DFT results

Sc6GeTe5 in C2/m / DFT (r2SCAN) / resistivity–mean free path product along the worst axis 24.8 ×10⁻¹⁶ Ω m²
Nb3NiB7 in Cmcm / DFT (r2SCAN) / L* value 81 / a* (CIELAB colour) -1 / b* coordinate in CIELAB colour space 6 / C*_ab 6
BiWO4 in Cmcm / r²SCAN+U / 2p orbital population per O atom (occupied states) 4.9 / occupied O 2p band center relative to the Fermi level -5.52 eV
Sr3Ni in Cmcm, orthorhombic / r²SCAN+rVV10 / electronic DOS at the Fermi energy 0.51 per eV per atom
Ti2MnIn in P4/mmm, (110) surface, 4.3 Å film / HISS / DOS within ~0.2 eV of E_F 0.397 states/eV per atom
LiPr2S3H in Immm, orthorhombic / MACE-MPA-0 (machine-learned potential) / lowest Γ-point phonon frequency excluding acoustic modes (imaginary reported as negative) -258.0 cm⁻¹
Mg2GeSe4 in Pnma, orthorhombic / OFR2 / unit-cell edge length a 13.368 angstrom / b-axis lattice constant 7.774 angstrom / unit cell dimension c 6.289 angstrom
BaCa2YPd in P4/mmm, tetragonal / DFT (r2SCAN) (remark: metallic, and in good metals electrons carry most of the heat) / bulk-to-shear modulus ratio 1.93 / longitudinal sound velocity 3.70 km/s / transverse sound velocity 2.05 km/s / mean acoustic wave velocity 2.28 km/s / Θ_D 203 K / minimum lattice contribution to the thermal conductivity 0.39 W/m·K